Compound & Symmetry & Case & Functional & Remark & Electron band mass [m₀] & observed \\
\hline
rhombohedral LaSbO3 & R3m, rhombohedral & - & AM05 & - & 0.92 & - \\
monoclinic Cd3MgTeS2Se & Pm, monoclinic & - & r²SCAN & - & 0.15 & - \\
hexagonal Pb7Cl2F12 & P-6, hexagonal & - & r²SCAN & - & 1.70 & - \\
orthorhombic ScBeCsSe3 & Cmcm, orthorhombic & - & r2SCAN+rVV10 & - & 0.85 & - \\
trigonal NaKPH & P3m1, trigonal & - & rMGGAC & - & 0.36 & - \\
monoclinic HgPbBr2I2 & C2/m, monoclinic & - & rVV10 & - & 0.24 & - \\
Pb4FeSb6S14 & P21/c & - & r²SCAN & - & 0.70 & - \\
trigonal SnNaP & P3m1, trigonal & - & r2SCAN+rVV10 & - & 0.29 & - \\
rhombohedral BiAl2NaO6 & R3, rhombohedral & - & TM & - & 0.36 & - \\
Ra2Cu2PuS5 & C2/m & - & r2SCAN+rVV10 & - & 5.90 & - \\
orthorhombic InCsSe & Cmcm, orthorhombic & - & HISS & doubtful: the gap is so narrow that the bands may be inverted & 0.06 & - \\
orthorhombic CBr3F (tribromofluoromethane) & Pnma, orthorhombic & at 1.5 GPa & rVV10 & doubtful & 1.01 & - \\
monoclinic Ga4P2SbAs & Cm, monoclinic & 1/1 superlattice & r²SCAN & - & 0.09 & - \\
33R-SiC & R3m & +2.4% biaxial strain in the (10-10) plane & GGA-PBEsol & - & 0.49 & unstrained SiC (phase not stated): electron mass = 0.6 m_e (mean value) \\
monoclinic Sn5MgTe6 & C2/m, monoclinic & - & HSE & - & 0.21 & - \\
Ga2InTeSe2 & - & sheet, uniaxially strained in-plane by +1%, normal to a shortest lattice vector & SCAN & - & 0.17 & - \\